Computed values

1. LiAlP2S6 (P-31c): MPB, on r2SCAN with the gap of HSE06 shortest wavelength at which a waveguide's dispersion is anomalous 611 nm
2. LiInTi<sub>2</sub>O<sub>6</sub> (Pmc2<sub>1</sub>, no. 26): MPB, on r2SCAN with the gap of HSE06 shortest wavelength at which a waveguide's dispersion is anomalous 631 nm